rock-salt LiCl (Fm-3m); r2SCAN+D3(BJ); cell volume V (8 atoms) 129.3 Å³; volume per atom 16.16 Å³
InGaTe2 (P-6m2); PBE+D3(BJ); cell volume V 259.5 Å³; number of formula units Z 2; volume per atom 32.43 Å³
cubic NiV (Pm-3m, no. 221); vdW-DF2; cell volume V (Z = 1) 26.23 Å³
orthorhombic TiNbRh6Pb4 (Cmmm, no. 65); PBEsol; cell volume V (24 atoms) 413.7 Å³
monoclinic WReON3H2 (Pm, no. 6); r2SCAN+rVV10; cell volume V 73.52 Å³; number of atoms in the cell 8
rhombohedral Tl3SbF6 (R3, no. 146); r2SCAN+rVV10; cell volume V (hexagonal axes, 30 atoms) 578.3 Å³
tetragonal BaAl3Si (I4mm, no. 107); r2SCAN (remark: doubtful: two programs disagree under PBEsol); cell volume V (Z = 2) 225.0 Å³
hexagonal CoNiP (P-62m); r2SCAN; cell volume V 94.86 Å³; number of formula units Z 3
BeGeN2 (Pna21); PBEsol; cell volume V (Z = 4) 146.8 Å³
cubic urania (Fm-3m, no. 225); rev-vdW-DF2; cell volume V (12 atoms) 157.2 Å³
monoclinic Sr2LaTaO6 (C2/m, no. 12); SevenNet-0 (machine-learned potential); cell volume V 310.2 Å³; number of formula units Z 2
HfOSe (P4/nmm); r2SCAN; cell volume V 87.90 Å³; number of formula units Z 2
orthorhombic Al6S2OSe6 (Imm2, no. 44); PBEsol; cell volume V 700.0 Å³; number of atoms in the cell 30
tetragonal BaMn2P2 (I4/mmm, no. 139); r2SCAN; cell volume V 213.0 Å³; number of formula units Z 2
tetragonal BeAg2PbSe4 (I-4, no. 82); r2SCAN; cell volume V 404.2 Å³; number of atoms in the cell 16; volume per atom 25.26 Å³
hexagonal CaNi2Si (P6_3/mmc, no. 194); r2SCAN+rVV10; cell volume V (Z = 2) 132.2 Å³
Ti3VCN (Amm2); PBEsol; cell volume V (12 atoms) 142.9 Å³
orthorhombic GaAl4P2As3 (Imm2, no. 44); GFN1-xTB (tight binding); cell volume V (20 atoms) 435.9 Å³; volume per atom 21.80 Å³
tetragonal Sr2HfTiO6 (I4/m, no. 87); r2SCAN; cell volume V 255.4 Å³; number of formula units Z 2; volume per atom 12.77 Å³
tetragonal BaCo2P2 (I4/mmm, no. 139); r2SCAN+rVV10; cell volume V (Z = 2) 176.3 Å³
TaFeAl (Imma); r2SCAN; cell volume V 171.5 Å³; number of formula units Z 4
Cs3BaSbTe (P3m1); r2SCAN; cell volume V 287.3 Å³; number of atoms in the cell 6
cubic AgAuSn (F-43m, no. 216); rSCAN; cell volume V 269.5 Å³; number of formula units Z 4
monoclinic CuNbO3 (C2/m, no. 12); r2SCAN+D3(BJ)-ATM; cell volume V (Z = 8) 537.8 Å³
rorisite (CaFCl) (P4/nmm, no. 129); PBE; cell volume V (6 atoms) 106.2 Å³; volume per atom 17.70 Å³
Li2HgGaGeSb (P3m1); r2SCAN+D4; cell volume V 122.9 Å³; number of atoms in the cell 6
cubic caesium telluride (Fm-3m, no. 225); r2SCAN; cell volume V 720.0 Å³; number of formula units Z 4
tetragonal Ti3Au (P4/mmm, no. 123); PBEsol; cell volume V 65.75 Å³; number of formula units Z 1
rhombohedral copper gallium oxide (R3m, no. 160); PBEsol; cell volume V (hexagonal axes) 142.5 Å³; number of atoms in the cell 12
triclinic TaW2MoTcO15 (P-1, no. 2); r2SCAN; cell volume V 575.6 Å³; number of atoms in the cell 40; volume per atom 14.39 Å³
spinel cadmium ferrite (Fd-3m, no. 227); r2SCAN; cell volume V 660.8 Å³; number of atoms in the cell 56; volume per atom 11.80 Å³
SmCoGe2 (Cmcm); r2SCAN; cell volume V (Z = 4) 288.0 Å³